DFT results

Q: What does r²SCAN give for the (1 3 1) Mg₂RhIn₅ surface in Cmcm?
A: The surface energy is 0.59 J/m^2.

Task: estimate the r²SCAN result for LaCeGe4 in I-4m2.
Answer: ωp 3.73 eV, root mean square (RMS) electron velocity on the Fermi surface 5.44 ×10⁵ m/s, ρλ 20.3 ×10⁻¹⁶ Ω m², smallest principal plasma frequency 3.35 eV, plasma frequency along the direction where it is highest 4.39 eV and ρ × λ (best axis) 16.2 ×10⁻¹⁶ Ω m²

Q: What does PET-MAD-S 1.6 (machine-learned potential) give for ScPt₃Al₂ in P4/mmm (remark: without LO-TO splitting)?
A: The highest-frequency Γ mode without LO–TO splitting is 324 cm-1.

Q: What does GGA-PBEsol give for the (1 1 0) MoFe₂Al surface in Fm3̄m (8.2 Å film) (remark: not the ground state)?
A: The computed energy gap is 0.00 eV.

Task: estimate the r²SCAN result for Ni₂ZnIn₂ in P3̄m1.
Answer: number of 3d electrons per nickel atom in filled states 9.0, Ni 3d-band center vs. EF (occupied states) -1.65 eV, number of 3d electrons per zinc atom in filled states 10, Zn 3d-band center vs. EF (occupied states) -7.22 eV, number of 5s electrons per indium atom in filled states 1.2 and In 5s-band center vs. EF (occupied states) -6.13 eV

Task: estimate the r²SCAN result for V₂FeRh in P4/mmm.
Answer: unscreened plasma energy of the conduction electrons 5.04 eV, smallest eigenvalue of the unscreened plasma frequency tensor 4.98 eV, ħω of the lowest plasmon 12.14 eV, quasi-static Q_LSPR (−ε1/ε2) at 633 nm 0.19, opaque-surface solar absorptance α_sol 37 % and T_lum (film thickness 10 nm) 21 %

Task: estimate the r²SCAN result for Sr2Zn4SnSi3 in P-4m2.
Answer: CIELAB lightness L* 76, CIE 1976 a* coordinate 0.00, CIE b* -5 and C*ab 5

Task: estimate the r²SCAN result for LiAg₂(BF₄)F₂ in P1.
Answer: energy above hull (E_hull) 55 meV/atom, cohesion energy 4.20 eV/atom and mass density 4.55 g cm⁻³

Task: estimate the r2SCAN+rVV10 with HSE06 band edges result for Fm-3m Ag(100) on Ia-3 Dy2O3(110) (remark: this method failed a lab check: a barrier's change between two metals on one substrate; 4f levels left out).
Answer: electron Schottky barrier 2.32 eV and hole Schottky barrier 3.17 eV

Q: What does r2SCAN shifted to the HSE06 gap give for NaTlPtO₄ in Imma?
A: The static refractive index n(0) is 2.28, the high-frequency dielectric constant is 5.18, the n at 589 nm is 2.41, the long-wavelength Δn is 0.125, the birefringence Δn at 589 nm is 0.143 and the direct absorption onset at α = 1 μm⁻¹ is 3.10 eV.

Task: estimate the HSEsol result for HfTiSe₂Te₂ in P3̄m1.
Answer: computed energy gap 0.00 eV

Q: What does r²SCAN give for kalininite (ZnCr₂S₄)?
A: The one-dimensional rms displacement of Zn atoms at 298 K is 0.088 angstrom, the one-dimensional rms displacement of Cr atoms at 298 K is 0.072 angstrom and the one-dimensional rms displacement of S atoms at 298 K is 0.076 angstrom.